Simulation summary

r2SCAN+rVV10 gives GaTeSe glass (atomic ratio Ga:Te:Se = 12:14:74) (remark: a learned potential made the glass) a ρ of 4.66 g cm⁻³.

r2SCAN predicts that strontium copper oxide (Sr4CuO5) [I-4] has a mass density of 5.21 g cm⁻³, a signed distance to the hull of all other phases (positive above) of 54 meV/atom and an E_coh per atom of 5.05 eV/atom.

r2SCAN gives the Mg-Al compound Mg13Al14 [Im-3m] a mass density of 2.24 g cm⁻³.

Experimentally, Ag3Al (Mn type (cP20), P4332) has a density of 8.7 g/cm³. r2SCAN gives the Ag-Al compound Ag3Al [Pmma] (NM calculation) a mass density of 8.72 g cm⁻³, an E_coh per atom of 3.07 eV/atom and a DOS(E_F) of 0.275 per eV per atom.

a learned potential gives GeSe glass (atomic ratio Ge:Se = 17:83) a ρ of 4.023 g cm⁻³, a number density of 31.099 atoms/nm³ and an average CN of 2.343.

r2SCAN+rVV10 predicts that Al11.8Nb3.8Te19.1O65.3 glass (remark: a learned potential made the glass) has a ρ of 4.712 g cm⁻³, an elastic modulus (E) of 59.100 GPa, a mean number of nearest neighbours around a cation of 4.307, a mean bond distance of 1.895 angstrom and a ΔE_form of -1.960 eV/atom.

r2SCAN gives vanadium zinc carbide (VZnC) [P4/nmm] a mass density of 6.53 g cm⁻³, a signed distance to the hull of all other phases (positive above) of 78 meV/atom, an E_coh per atom of 4.91 eV/atom and a DOS(E_F) of 0.45 per eV per atom.

r2SCAN gives Al2CS [I-42d] a mass density of 2.67 g cm⁻³, a signed distance to the hull of all other phases (positive above) of -23 meV/atom and an E_coh per atom of 5.16 eV/atom.